First-principles data

1. Ta3In (Pm-3n): DFT (r2SCAN) volume of the unit cell (8 atoms) 149.2 Å³, volume per atom 18.65 Å³
2. TlCuSe2 (I-42d): hybrid DFT (HSE06) volume of the unit cell (Z = 4) 412.3 Å³
3. orthorhombic ZrHfN2 (Pmmn, no. 59): DFT (PBEsol) volume of the unit cell 92.56 Å³, number of formula units Z 2
4. orthorhombic Zr3SiO8 (Pmmm, no. 47): DFT (PBEsol) volume of the unit cell 121.8 Å³, number of formula units Z 1, volume per atom 10.15 Å³
5. rhombohedral MnCdSeTe (R3m, no. 160): PET-OMat-S (machine-learned potential) (remark: not the ground state) volume of the unit cell (hexagonal axes) 368.2 Å³, number of atoms in the cell 12
6. trigonal In8Te3Se3S2 (P3m1, no. 156): DFT (LDA) volume of the unit cell 476.3 Å³, number of atoms in the cell 16
7. tetragonal Al4ScP5 (I-4, no. 82): DFT (PBEsol) volume of the unit cell 428.5 Å³, number of formula units Z 2
8. orthorhombic Ge2Sn (Imm2, no. 44): DFT (PBEsol) volume of the unit cell 319.5 Å³, number of formula units Z 4, volume per atom 26.63 Å³
9. half-Heusler CoNbGe: DFT (r2SCAN) volume of the unit cell (12 atoms) 182.3 Å³
10. CsGaPH (P3m1): DFT (PBEsol) volume of the unit cell (Z = 1) 88.85 Å³
11. orthorhombic Al4NiRhCu2 (Pmm2, no. 25): DFT (r2SCAN) volume of the unit cell 101.8 Å³, number of atoms in the cell 8
12. triclinic Al2Au2SeS3 (P1, no. 1): DFT (r2SCAN) volume of the unit cell 157.8 Å³, number of formula units Z 1
13. orthorhombic MgTe2O5 (Pbcn, no. 60): PBE+D3 volume of the unit cell 467.2 Å³, number of atoms in the cell 32
14. ZrIrGe (P-6m2): HISS+SOC volume of the unit cell (3 atoms) 49.22 Å³
15. o-SiP: r2SCAN+D3(BJ) volume of the unit cell (Z = 24) 981.9 Å³
16. monoclinic PbAuLiTe2 (P2/c, no. 13): DFT (PBEsol) volume of the unit cell 283.1 Å³, number of formula units Z 2
17. cubic Au2MnCa (Fm-3m, no. 225): SevenNet-l3i5 (machine-learned potential) volume of the unit cell (Z = 4) 328.6 Å³, volume per atom 20.54 Å³
18. Ag2Cu4AsPS8 (Pm): DFT (PBEsol) volume of the unit cell (Z = 1) 294.6 Å³
19. Al8Si15As9 (P-4m2): DFT (r2SCAN) volume of the unit cell 1377 Å³, number of formula units Z 2
20. hexagonal W3N (P6322, no. 182): DFT (PBEsol) volume of the unit cell (8 atoms) 104.8 Å³
21. monoclinic Lu2Si2O7 (P21/c, no. 14): DFT (r2SCAN) volume of the unit cell 273.0 Å³, number of formula units Z 2
22. high-temperature clinoenstatite (MgSiO3) (C2/c): DFT (r2SCAN) volume of the unit cell (40 atoms) 428.9 Å³
23. orthorhombic MoReTa2P4 (Pmm2, no. 25): PET-OMAD-S (machine-learned potential) volume of the unit cell 117.1 Å³, number of formula units Z 1
24. orthorhombic Ga6Pt2Ni2La (Amm2, no. 38): DFT (PBEsol) volume of the unit cell 349.0 Å³, number of formula units Z 2